First-principles data

Cu<sub>6</sub>GaO<sub>8</sub> [Immm] was studied in r²SCAN+U+rVV10, where its volume of the conventional unit cell equals 365.7 Å³, its number of formula units Z equals 2 and its volume per atom equals 12.19 Å³.
Within r²SCAN+D3(BJ), Cs<sub>2</sub>SrCdCl<sub>6</sub> [Fm-3m] is found to have a cell volume V of 1277 Å³ and a number of formula units Z of 4.
MgZn<sub>4</sub>Se<sub>3</sub>Te<sub>2</sub> [R3m] was studied in r²SCAN+rVV10, where its volume of the unit cell (hexagonal axes, 30 atoms) equals 765.4 Å³ and its volume per atom equals 25.51 Å³.
Within r²SCAN+U, Li<sub>2</sub>NiBr<sub>4</sub> [Cmmm] is found to have a conventional cell volume (Z = 2) of 316.5 Å³.
Within BEEF-vdW, ScPt<sub>2</sub>In [I-4m2] is found to have a cell volume (Z = 2) of 144.4 Å³ and a volume per atom of 18.05 Å³.
α-zirconium nitride chloride [Pmmn] was studied in vdW-DF3-opt1, where its unit cell volume (6 atoms) equals 116.7 Å³.
MgSnSe2 [P4/mmm] was studied in r²SCAN+rVV10, where its cell volume V (4 atoms) equals 95.66 Å³.
Within GGA-PBE, Ta (tantalum) [Im-3m] is found to have a unit cell volume of 36.57 Å³, a number of atoms in the cell of 2 and a volume per atom of 18.29 Å³.
PbSnTe2 [P4/mmm] was studied in PET-MAD-S 1.6 (machine-learned potential), where its volume of the conventional unit cell (4 atoms) equals 135.4 Å³ and its volume per atom equals 33.84 Å³.
PbBiVO<sub>5</sub> [P-1] was studied in HSE, where its cell volume equals 271.5 Å³ and its number of formula units Z equals 2.
Within optPBE-vdW, LaGaAl [P6<sub>3</sub>/mmc] is found to have a unit cell volume (Z = 2) of 149.5 Å³.
LaAgPb [P63mc] was studied in r²SCAN, where its unit-cell volume equals 165.7 Å³ and its number of formula units Z equals 2.
Nb<sub>2</sub>VSnO<sub>8</sub> [Imm2] was studied in r²SCAN, where its cell volume V (24 atoms) equals 279.9 Å³ and its volume per atom equals 11.66 Å³.
MgZnO<sub>2</sub> [P4/mmm] was studied in rigid-ion Morse (force field), where its unit-cell volume equals 37.16 Å³, its number of formula units Z equals 1 and its volume per atom equals 9.290 Å³.
Within optB88-vdW, Hf<sub>3</sub>ZrBi<sub>2</sub>As<sub>2</sub> [P3m1] is found to have a conventional cell volume (8 atoms) of 184.9 Å³.
Mn<sub>4</sub>GeP [Pnma] was studied in r²SCAN, where its cell volume (24 atoms) equals 333.4 Å³.
B2 CoAl [Pm-3m] was studied in GGA-PBE, where its conventional cell volume (2 atoms) equals 23.35 Å³ and its volume per atom equals 11.67 Å³.
Within MACE-MPA-0 (machine-learned potential), RhZn<sub>2</sub>Al<sub>6</sub> [P-62m] is found to have a cell volume V of 139.9 Å³ and a number of atoms in the cell of 9.
Within HSEsol, Ti3TaN [Pm-3m] is found to have a unit-cell volume (Z = 1) of 69.99 Å³.
WAs<sub>2</sub> (tungsten diarsenide) [I4/mmm] was studied in DFT-LDA, where its conventional cell volume equals 103.6 Å³ and its number of formula units Z equals 2.
Within HSE06+D3, C<sub>13</sub>H<sub>12</sub>Cl<sub>2</sub>N<sub>2</sub>OZn [P-1] is found to have a volume of the conventional unit cell of 706.8 Å³ and a number of formula units Z of 2.
Within PBE+D4, Rb<sub>3</sub>K<sub>3</sub>Ag<sub>2</sub>O<sub>2</sub> [P4mm] is found to have a cell volume V of 332.7 Å³ and a number of formula units Z of 1.
Within r²SCAN, HfMnP [P-62m] is found to have a cell volume (9 atoms) of 130.0 Å³.
Within r²SCAN+rVV10, PbCrO4 [I41/a] is found to have a unit cell volume (24 atoms) of 329.5 Å³ and a volume per atom of 13.73 Å³.